At the r2SCAN level, LaAuAl6 in P4/mmm shows a bulk modulus B0 of 86 GPa.

According to r2SCAN, orthorhombic Ba₅SrZn₆ in Cmmm, orthorhombic has a DOS at EF of 0.68 per eV per atom.

According to r2SCAN, V2AlC on InGaP2(001) has an interfacial energy γ of 0.45 J m-2.

At the r2SCAN with HSE06 band edges level, the V_O defect in orthorhombic Sc₂Mo₃O₁₂ (site 8d at 0.24 0.32 0.49, in the growth that favours it most) (remark: further charges may be stable) shows a formation energy E_f of the defect with charge +2 for a Fermi level at the top of the valence band of -4.54 eV, a formation energy E_f of the defect with charge +1 for a Fermi level at the top of the valence band of -1.03 eV and a formation energy E_f of the defect with charge 0 for a Fermi level at the top of the valence band of 2.95 eV.